Simulation summary

- Be2SnSiAs4 in I-4, at 600 K: r2SCAN meta-GGA median mean free path of heat-carrying phonons 140 nm, median group velocity v_g of the heat carriers 2.7 km/s, median τ_ph (heat carriers) 49 ps
- NiPtF6 in #148, at T = 600 K: r2SCAN+U median mean free path of heat-carrying phonons 15 nm, median group velocity v_g of the heat carriers 2.8 km/s, median τ_ph (heat carriers) 5.0 ps